First-principles data

Tl3V2Br9 [P-3m1] / r2SCAN+U+rVV10 / net magnetic moment: 0.00 μB/formula unit